Mn2AlC (P63/mmc) (j: 0.9, double counting: fixed, bands: r2scan, kelvin: 600) was studied in r2SCAN+DMFT at 600 K with J = 0.9 eV and a fixed double counting, paramagnetic, where its PM-state E_gap (DMFT) equals 0.0 eV, its maximum persistent local magnetic moment along one axis in the paramagnetic state (DMFT) equals 1.67 μB and its largest DMFT instantaneous on-site magnetic moment (z component) equals 2.50 μB. Measurements on Fe3Si (Fm-3m) find a band gap of 0 eV (metallic, no gap). Within PBEsol+DMFT at 600 K with a fixed double counting, paramagnetic, Fe3Si (Pm-3n) (double counting: fixed, bands: pbesol, kelvin: 600) is found to have a PM-state E_gap (DMFT) of 0.0 eV, a DMFT quasiparticle mass enhancement m*/mb of 3.36, a γ per formula unit (DMFT) of 82.8 mJ/(mol K²), a maximum persistent local magnetic moment along one axis in the paramagnetic state (DMFT) of 1.41 μB and a largest DMFT instantaneous on-site magnetic moment (z component) of 2.16 μB. TiMo6Mn (R-3m) (j: 0.9, double counting: fixed, kelvin: 600) was studied in PBEsol+DMFT at 600 K with J = 0.9 eV and a fixed double counting, paramagnetic, where its PM-state E_gap (DMFT) equals 0.0 eV, its DMFT quasiparticle mass enhancement m*/mb equals 2.00, its γ per formula unit (DMFT) equals 28.7 mJ/(mol K²), its maximum persistent local magnetic moment along one axis in the paramagnetic state (DMFT) equals 1.80 μB and its largest DMFT instantaneous on-site magnetic moment (z component) equals 2.73 μB. Ta2NbC3 (Immm) was studied in r2SCAN+DMFT at 600 K with a fixed double counting, paramagnetic, where its PM-state E_gap (DMFT) equals 0.0 eV, its DMFT quasiparticle mass enhancement m*/mb equals 1.03, its γ per formula unit (DMFT) equals 4.1 mJ/(mol K²), its largest DMFT instantaneous on-site magnetic moment (z component) equals 1.64 μB and its maximum persistent local magnetic moment along one axis in the paramagnetic state (DMFT) equals 0.08 μB. La3TiBi5 (P63/mcm) (double counting: fixed, kelvin: 600) was studied in PBEsol+DMFT at 600 K with a fixed double counting, paramagnetic, where its PM-state E_gap (DMFT) equals 0.0 eV, its DMFT quasiparticle mass enhancement m*/mb equals 1.10, its γ per formula unit (DMFT) equals 7.9 mJ/(mol K²), its maximum persistent local magnetic moment along one axis in the paramagnetic state (DMFT) equals 0.20 μB and its largest DMFT instantaneous on-site magnetic moment (z component) equals 1.67 μB. Within r2SCAN+DMFT at 600 K with a fixed double counting, paramagnetic, Sc2Re2B2C (C2/m) (double counting: fixed, bands: r2scan, kelvin: 600) is found to have a PM-state E_gap (DMFT) of 0.0 eV, a DMFT quasiparticle mass enhancement m*/mb of 1.03, a maximum persistent local magnetic moment along one axis in the paramagnetic state (DMFT) of 0.03 μB and a largest DMFT instantaneous on-site magnetic moment (z component) of 1.66 μB. Within r2SCAN+DMFT at 600 K with a fixed double counting, paramagnetic, Ti3Fe4Ge (P4/mmm) (double counting: fixed, bands: r2scan, kelvin: 600) is found to have a PM-state E_gap (DMFT) of 0.0 eV, a maximum persistent local magnetic moment along one axis in the paramagnetic state (DMFT) of 0.06 μB and a largest DMFT instantaneous on-site magnetic moment (z component) of 1.59 μB. Within r2SCAN+DMFT at 600 K with a fixed double counting, paramagnetic, MgTi7O12 (C2/c) (double counting: fixed, bands: r2scan, kelvin: 600) is found to have a PM-state E_gap (DMFT) of 0.0 eV, a maximum persistent local magnetic moment along one axis in the paramagnetic state (DMFT) of 0.74 μB and a largest DMFT instantaneous on-site magnetic moment (z component) of 1.36 μB. Within PBEsol+DMFT at 600 K with a fixed double counting, paramagnetic, Fe3Co4Ge (P4/mmm) is found to have a PM-state E_gap (DMFT) of 0.0 eV, a largest DMFT instantaneous on-site magnetic moment (z component) of 2.76 μB and a maximum persistent local magnetic moment along one axis in the paramagnetic state (DMFT) of 2.54 μB. Ti4Fe3Pd4Sn4 (P-43m) (double counting: fixed, bands: r2scan, kelvin: 600) was studied in r2SCAN+DMFT at 600 K with a fixed double counting, paramagnetic, where its PM-state E_gap (DMFT) equals 0.0 eV and its largest DMFT instantaneous on-site magnetic moment (z component) equals 2.19 μB. Co4Rh5Pt (Amm2) (double counting: fixed, bands: r2scan, kelvin: 600) was studied in r2SCAN+DMFT at 600 K with a fixed double counting, paramagnetic, where its PM-state E_gap (DMFT) equals 0.0 eV, its maximum persistent local magnetic moment along one axis in the paramagnetic state (DMFT) equals 0.90 μB and its largest DMFT instantaneous on-site magnetic moment (z component) equals 1.68 μB. NbFe12Co3Be32 (I-4m2) (double counting: fixed, bands: pbesol, kelvin: 600) was studied in PBEsol+DMFT at 600 K with a fixed double counting, paramagnetic, where its PM-state E_gap (DMFT) equals 0.0 eV, its DMFT quasiparticle mass enhancement m*/mb equals 2.15, its γ per formula unit (DMFT) equals 253.7 mJ/(mol K²), its maximum persistent local magnetic moment along one axis in the paramagnetic state (DMFT) equals 0.99 μB and its largest DMFT instantaneous on-site magnetic moment (z component) equals 1.92 μB.